First-principles data

Task: estimate the r2SCAN result for LaPt$_3$Si in I4mm, tetragonal.
Answer: unit-cell volume (10 atoms) 186.3 Å³ and volume per atom 18.63 Å³

Task: estimate the HSE06 result for AgAuAl$_2$S$_4$ in I-4, tetragonal.
Answer: unit-cell volume 338.1 Å³ and number of formula units Z 2